Simulation summary

FeCo4Cu3 (space group Pmmm) was studied in PBEsol+SOC, where its electronic density of states near the Fermi level (within about 0.2 eV) equals 0.984 states/eV per atom, its largest local magnetic moment (spin contribution) equals 2.579 Bohr magnetons and its maximum absolute local orbital moment equals 0.094 Bohr magnetons.
Within hybrid DFT (HSE06), tetragonal Ir₂PtNi (space group I4̄m2, tetragonal) (in the Ir₂CoNi lattice) is found to have an electronic density of states near the Fermi level (within about 0.2 eV) of 0.407 states/eV per atom, a spin polarization P close to the Fermi level of -1.19 % and a largest local magnetic moment (spin contribution) of 0.912 Bohr magnetons.
A15 niobium-tin was studied in optB86b-vdW (remark: doubtful: the cells may differ in a second way, such as a distortion that only some of them made, so their differences needn't come from the stated change), where its electronic density of states near the Fermi level (within about 0.2 eV) equals 1.479 states/eV per atom.
Within r²SCAN+SOC, tetragonal TiNiAg (space group I4mm, tetragonal) is found to have an electronic density of states near the Fermi level (within about 0.2 eV) of 0.388 states/eV per atom.
Within DFT (r2SCAN), β-dichromium nitride (under 4 GPa pressure) is found to have an electronic density of states near the Fermi level (within about 0.2 eV) of 1.008 states/eV per atom.
Within WC, rhombohedral USn (space group R3̄m, rhombohedral) (under uniaxial strain of +1.6% in the [0001] direction) is found to have an electronic density of states near the Fermi level (within about 0.2 eV) of 2.183 states/eV per atom, a ⟨vF⟩ of 2.401 10⁵ m/s, a spin polarization P close to the Fermi level of 53.91 % and a largest local magnetic moment (spin contribution) of 1.740 Bohr magnetons.
orthorhombic TaCoNiAl₅ (space group Pmm2, orthorhombic) (in the TaNbNiAl₅ lattice) was studied in DFT (PBEsol), where its electronic density of states near the Fermi level (within about 0.2 eV) equals 0.508 states/eV per atom, its VRH shear modulus G equals 57.97 GPa, its Young's modulus (Voigt–Reuss–Hill average) equals 145.0 GPa, its Poisson's ratio (Voigt–Reuss–Hill average) equals 0.251, its longitudinal wave velocity of the polycrystalline aggregate equals 5.405 km s⁻¹ and its transverse elastic wave velocity in the polycrystal equals 3.118 km s⁻¹.
Within DFT (LDA), tetragonal InGa₂ (space group I4/mmm, tetragonal) (ε = +3% along [100], all other strain components zero) (remark: doubtful: the k-mesh, or the interpolation on it, may be too coarse) is found to have an electronic density of states near the Fermi level (within about 0.2 eV) of 0.395 states/eV per atom and a ⟨vF⟩ of 11.29 10⁵ m/s.
Within DFT (PBEsol), NaZnBi (space group P4/nmm) is found to have an electronic density of states near the Fermi level (within about 0.2 eV) of 0.161 states/eV per atom.
orthorhombic CdPtSn₂O₆ (space group Cmmm, orthorhombic) (under 1.5 GPa pressure) was studied in rev-vdW-DF2, where its electronic density of states near the Fermi level (within about 0.2 eV) equals 0.079 states/eV per atom.
Within hybrid DFT (HSE06), the hexagonal V₄GeSiN₂ (112̄0) surface (space group P6̄m2, hexagonal) (film 7.3 angstroms in thickness) is found to have an electronic density of states near the Fermi level (within about 0.2 eV) of 0.499 states/eV per atom.
Within DFT (PBEsol), δ-hafnium nitride is found to have an electronic density of states near the Fermi level (within about 0.2 eV) of 0.297 states/eV per atom and a ⟨vF⟩ of 11.09 10⁵ m/s.
tetragonal NbRh₂Pt (space group P4/mmm, tetragonal) was studied in rev-vdW-DF2, where its electronic density of states near the Fermi level (within about 0.2 eV) equals 0.657 states/eV per atom and its ⟨vF⟩ equals 3.831 10⁵ m/s.
MoSi2-type Au₂Al was studied in OFR2, where its electronic density of states near the Fermi level (within about 0.2 eV) equals 0.237 states/eV per atom and its ⟨vF⟩ equals 11.62 10⁵ m/s.
Within DFT (PBEsol), the orthorhombic UMoC₂ (001) surface (space group Pnma, orthorhombic) (film 11.0 angstroms in thickness) is found to have an electronic density of states near the Fermi level (within about 0.2 eV) of 1.112 states/eV per atom.
cubic HfTa₃CN₃ (space group Pm3̄m, cubic) was studied in r²SCAN+rVV10, where its electronic density of states near the Fermi level (within about 0.2 eV) equals 0.387 states/eV per atom.
the cubic Ca₈Rh (111) surface (space group Fm3̄m, cubic) (film 6.4 angstroms in thickness) was studied in hybrid DFT (HSE06) (remark: doubtful), where its electronic density of states near the Fermi level (within about 0.2 eV) equals 0.669 states/eV per atom.
orthorhombic MgRhZn (space group Imma, orthorhombic) (in the MgAgZn lattice) was studied in WC, where its electronic density of states near the Fermi level (within about 0.2 eV) equals 0.792 states/eV per atom.
Within DFT (LDA), orthorhombic TaPt (space group Pmma, orthorhombic) (remark: doubtful: the average over energy may be far from the value at the Fermi level itself, and can even change the other way) is found to have an electronic density of states near the Fermi level (within about 0.2 eV) of 0.812 states/eV per atom.
tetragonal CaNiAuSi₂ (space group I4̄m2, tetragonal) was studied in DFT (r2SCAN), where its electronic density of states near the Fermi level (within about 0.2 eV) equals 0.501 states/eV per atom.
rhombohedral Cu₂Zn₃Ga₃ (space group R32, rhombohedral) (in the Ag₂Zn₃Ga₃ lattice) was studied in hybrid DFT (HSE06), where its electronic density of states near the Fermi level (within about 0.2 eV) equals 0.149 states/eV per atom.
Within HISS, orthorhombic TaWAs₂ (space group Imm2, orthorhombic) is found to have an electronic density of states near the Fermi level (within about 0.2 eV) of 0.321 states/eV per atom.
Within PBEsol+SOC, tetragonal Hf₂Co₂Au (space group P4/mbm, tetragonal) is found to have an electronic density of states near the Fermi level (within about 0.2 eV) of 0.892 states/eV per atom.
rhombohedral BaCuGe₂ (space group R3̄m, rhombohedral) was studied in AM05 (remark: doubtful: the average over energy may be far from the value at the Fermi level itself, and can even change the other way), where its electronic density of states near the Fermi level (within about 0.2 eV) equals 0.353 states/eV per atom.